First-principles data

When the (130) face of ScPdZn intermetallic [Cmcm, no. 63] is calculated with the study of adsorption in HSE06 (starting from r2SCAN's structures), the ΔE<sub>ads</sub>(CH<sub>3</sub>) at the HSE06 level is 0.32 eV.